[HSE06] Zn3HfTi2N6 in C2/m: volume of the unit cell = 245.9 Å³, number of formula units Z = 2
[PET-OMAD-S (machine-learned potential)] In5AlN3As3 in #156: cell volume (12 atoms) = 245.1 Å³
[SCAN+rVV10] BaV4O6 in #123: unit-cell volume = 119.2 Å³, number of atoms in the cell = 11, volume per atom = 10.84 Å³
[r2SCAN] Ru2TaAl in #123: unit-cell volume = 58.04 Å³, number of formula units Z = 1, volume per atom = 14.51 Å³
[HSE06] Rb2Mg2S3 in #12: cell volume V (Z = 2) = 390.7 Å³
[r2SCAN] GdCo2Ni2B4 in #59: volume of the unit cell = 176.2 Å³, number of formula units Z = 2
[PBE] Zr2As3PS12 in Pm: volume of the unit cell = 507.2 Å³, number of formula units Z = 1
[r2SCAN] YNb2Ga4 in #139: unit cell volume = 251.3 Å³, number of formula units Z = 2
[MACE-MPA-0 (machine-learned potential)] HfRhGe in #189: unit cell volume (9 atoms) = 149.7 Å³
[PET-OMAD-S (machine-learned potential)] Pt3Au2Cu2 in #2: cell volume V = 102.0 Å³, number of atoms in the cell = 7
[r2SCAN+SOC] Ti3Cu2 in I4/mmm: volume of the unit cell (Z = 2) = 147.3 Å³, volume per atom = 14.73 Å³
[r2SCAN+rVV10] SiAs2 in #82: conventional cell volume (42 atoms) = 925.3 Å³